{"compound": "Ce1 P2 Rb3 Se8", "space_group": "P21/c, no. 14", "method": "r2SCAN+rVV10", "mean Bader basin volume (Rb) [Å³]": 29.3, "mean Bader basin volume (Ce) [Å³]": 21.2, "mean Bader basin volume (P) [Å³]": 14.6, "mean Bader basin volume (Se) [Å³]": 36.5}
{"compound": "NZP-type RbHf2(PO4)3", "method": "DFT-r2SCAN", "mean Bader basin volume (Rb) [Å³]": 26.7, "mean Bader basin volume (Hf) [Å³]": 9.9, "mean Bader basin volume (P) [Å³]": 2.7, "mean Bader basin volume (O) [Å³]": 16.8}
{"compound": "potassium neptunium tin oxide (K2NpSnO6)", "space_group": "Fm-3m, no. 225", "method": "r2SCAN+U", "mean Bader basin volume (K) [Å³]": 16.8, "mean Bader basin volume (Np) [Å³]": 13.7, "mean Bader basin volume (Sn) [Å³]": 9.9, "mean Bader basin volume (O) [Å³]": 14.0}
{"compound": "Sr3Ir2Ga3", "space_group": "Cmcm", "method": "DFT-r2SCAN", "mean Bader basin volume (Sr) [Å³]": 20.5, "mean Bader basin volume (Ir) [Å³]": 30.6, "mean Bader basin volume (Ga) [Å³]": 24.1}
{"compound": "CeYO2I2", "space_group": "P4mm", "method": "r2SCAN+rVV10", "mean Bader basin volume (Ce) [Å³]": 18.8, "mean Bader basin volume (Y) [Å³]": 14.2, "mean Bader basin volume (O) [Å³]": 13.0, "mean Bader basin volume (I) [Å³]": 44.4}
{"compound": "magnesium manganese bromide (MgMn3Br8)", "space_group": "R-3m, no. 166", "method": "r2SCAN+U+rVV10", "mean Bader basin volume (Mg) [Å³]": 5.9, "mean Bader basin volume (Mn) [Å³]": 12.1, "mean Bader basin volume (Br) [Å³]": 34.9}